At the GGA-PBEsol level, In6MgCa [Fm-3m, cubic] shows a cell volume V of 779.5 Å³ and a number of atoms in the cell of 32.

According to SevenNet-0 (machine-learned potential), Pd2Co3 [C2/m, monoclinic] has a volume of the unit cell of 130.0 Å³, a number of formula units Z of 2 and a volume per atom of 13.00 Å³.

At the WC level, MgPd [P4/mmm, tetragonal] shows a cell volume (Z = 1) of 31.21 Å³.

According to r²SCAN+U, Cs3NiO6 [P-1, triclinic] has a unit cell volume of 474.4 Å³ and a number of formula units Z of 2.

According to rev-vdW-DF2, Si2SbAsTe5 [P3m1, trigonal] has a unit cell volume of 249.8 Å³, a number of formula units Z of 1 and a volume per atom of 27.76 Å³.

At the PBE+D3 level, BaFI [F-43m] shows a unit cell volume (Z = 4) of 439.2 Å³ and a volume per atom of 36.60 Å³.

According to MACE-MPA-0 (machine-learned potential), CrUO4 [P2_1/c, monoclinic] has a unit-cell volume of 155.2 Å³, a number of formula units Z of 2 and a volume per atom of 12.94 Å³.

According to GGA-PBEsol, FeSc2BaO6 [R-3, rhombohedral] has a unit cell volume (hexagonal axes) of 390.1 Å³ and a number of atoms in the cell of 30.

According to GGA-PBEsol, CsRb3Cu2O4 [Amm2] has a cell volume V (20 atoms) of 454.3 Å³ and a volume per atom of 22.71 Å³.

According to r²SCAN, PtLiRbF6 [P312, trigonal] has a volume of the conventional unit cell of 148.2 Å³, a number of formula units Z of 1 and a volume per atom of 16.47 Å³.

At the HSE level, ThRb4Se4 [P-1, triclinic] shows a unit cell volume of 366.8 Å³, a number of atoms in the cell of 9 and a volume per atom of 40.75 Å³.

At the HSE level, AlPbAgTe3 [Cm, monoclinic] shows a unit cell volume (12 atoms) of 419.6 Å³.